Q: What does r²SCAN + spin-orbit coupling give for AgCu2O10S2 (No. 12)?
A: The MAE/V is 0.010 MJ/m³, the magnetocrystalline anisotropy (MCA) is 0.0057 meV per magnetic atom and the μ₀M_spin is 0.07 T.